Calculated properties

crystal & symmetry & case & functional & remark & result \\
\hline
Zr2VCo3 & P63/mmc & - & r²SCAN & - & net magnetic moment 0.00 μB per atom \\
Bi$_2$Mg$_4$RbSb & P4/mmm, no. 123 & on the lattice of CsMg4SbBi2 & PBEsol & doubtful: two programs disagree under PBEsol & mean electronic relative permittivity 10.74; long-wavelength refractive index (mean over directions) 3.277 \\
Ca$_2$InLaN & P4/mmm, no. 123 & - & r²SCAN+rVV10 & - & resistivity times mean free path along worst axis 24.1 ×10⁻¹⁶ Ω m²; spin polarisation of current -20 % \\
ZnIn6Ga3 & P21/c & - & r²SCAN & - & mean Bader basin volume (Zn) 17.5 Å³; mean Bader basin volume (In) 25.1 Å³; mean Bader basin volume (Ga) 21.4 Å³ \\
Cd$_4$SeTe$_3$ & Pmm2, no. 25 & - & r²SCAN+rVV10 and r²SCAN & - & electron Frohlich coupling 0.307; electron polaron binding 6.7 meV; electron polaron mass 0.094 m_e; hole Frohlich coupling 0.686; hole polaron binding 15 meV; mean longitudinal polar phonon 22 meV \\
CCaO$_3$ & Pnma, no. 62 & - & r²SCAN & - & electron density of states mass 1.4 m_e; effective density of conduction states at 300 K 4e+19 per cm³; distance to the next conduction band 0.43 eV; hole mass 3.5 m_e; hole density of states mass 5.0 m_e; effective density of valence states at 300 K 2.8e+20 per cm³ \\
Ir$_5$Ta$_4$W & P4/mmm, no. 123 & - & r²SCAN & - & bulk modulus 308 GPa \\
AlLa$_3$S$_7$Zn & P6$_3$, no. 173 & - & r²SCAN & - & mean on site force constant (La) 109 N/m; mean on site force constant (Zn) 138 N/m; mean on site force constant (Al) 212 N/m; mean on site force constant (S) 117 N/m \\
Y2CoIrAl4 & Amm2 & - & r²SCAN & - & nearest neighbours (Co–Al) 2.44 Å; nearest neighbours (Ir–Al) 2.55 Å; nearest neighbours (Y–Co) 2.79 Å; nearest neighbours (Y–Ir) 2.85 Å \\
CsF$_6$Ge$_2$K & Pm, no. 6 & - & HSE06 & - & formation energy -2.53 eV per atom \\
Ca2Rh3Zn & R-3m & - & r²SCAN & - & volume 17.6 Å³ per atom \\
Ba$_6$N$_6$OOs$_2$ & R$\bar{3}$, no. 148 & - & r²SCAN & - & nearest neighbours (Os–N) 1.82 Å; nearest neighbours (Ba–O) 2.71 Å \\
Cs$_3$F$_3$H$_{12}$N$_4$ & I$\bar{4}$3d, no. 220 & - & r²SCAN & - & electron density of states mass 0.44 m_e; effective density of conduction states at 300 K 7.4e+18 per cm³; distance to the next conduction band 1.53 eV; hole mass 8.3 m_e; hole density of states mass 11 m_e; effective density of valence states at 300 K 9.2e+20 per cm³ \\
NiPS$_3$ & C2/m, no. 12 & at 600 K & r²SCAN+rVV10 & - & cubic forces at classical thermal displacements percent of harmonic 21; four phonon percent of heat carrying phonons scattering 8; tunnelling percent of conductivity 5 \\
NbWGe2Si2 & P4mm & - & HSE06 & - & density of states within about 0.4 eV of the Fermi level 0.210 states/eV per atom \\
Au$_3$Sb$_4$Y$_3$ & I$\bar{4}$3d, no. 220 & n-type carriers & HSE06 with spin–orbit coupling & - & Seebeck coefficient at 300 K (doping 1e+18 per cm³) -403 μV/K; Seebeck coefficient at 300 K (doping 1e+19 per cm³) -215 μV/K; Seebeck coefficient at 300 K (doping 1e+20 per cm³) -100 μV/K; Seebeck coefficient at 300 K (doping 1e+21 per cm³) -31 μV/K \\
Cu$_2$Pt$_9$W & P4/mmm, no. 123 & neutral Cu on the Pt site (site 3 of 4), 48-atom cell & r²SCAN & - & mean outward shift of the defect site's first shell of neighbours -0.028 Å; largest shift of a host atom 0.036 Å \\
BaTe2O7 & C2/c & - & r²SCAN & - & volume 13.2 Å³ per atom \\
Ge0.75Si0.25/Sn0.03125Ge0.96875 heterojunction grown on Ge0.75Si0.25(001) & - & - & HSE06 with spin–orbit coupling & - & electron barrier from the first layer into the second -0.010 eV; hole barrier from the first layer into the second -0.323 eV; calculated first layer's gap 0.925 eV; calculated second layer's gap 0.591 eV \\
Cu$_3$O$_6$V & Cmc2$_1$, no. 36 & - & r²SCAN shifted to the HSE06 gap & - & calculated onset above band gap 0.25 eV; onset of direct absorption at 10 per μm 2.59 eV; direct absorption at 589 nm 0.00 per μm; efficiency of an ideal solar cell 0.5 μm thick by direct absorption 11.6 % \\
Ag$_2$GeHgS$_4$ & I$\bar{4}$2m, no. 121 & (001) surface & r²SCAN & - & surface ionization energy 5.32 eV \\
FH$_3$KO$_4$P & P2$_1$/c, no. 14 & - & r²SCAN & - & electrons per atom (filled shells, K 3p) 6.0; band centre from the valence band top (filled shells, K 3p) -10.31 eV; electrons per atom (filled shells, H 1s) 0.3; band centre from the valence band top (filled shells, H 1s) -6.82 eV; electrons per atom (filled shells, P 3p) 1.1; band centre from the valence band top (filled shells, P 3p) -4.85 eV \\
Cl$_6$CuK$_2$V & C2, no. 5 & - & r²SCAN+U+rVV10 & - & electrons per atom (filled shells, Cl 3p) 5.6; band centre from the valence band top (filled shells, Cl 3p) -3.42 eV \\
As$_5$Ca$_8$S & I$\bar{4}$, no. 82 & - & r²SCAN+rVV10 & - & states at the Fermi level per eV per atom of its element (Ca 3d) 0.18; states at the Fermi level per eV per atom of its element (As 4s) 0.003; states at the Fermi level per eV per atom of its element (As 4p) 0.96; states at the Fermi level per eV per atom of its element (S 3p) 0.074 \\